Cr6AlGe [Pm-3]; r2SCAN; Ge 4p electron count per atom (filled states): 3.1; barycentre of the filled part of the Ge 4p band referenced to the Fermi energy: -4.13 eV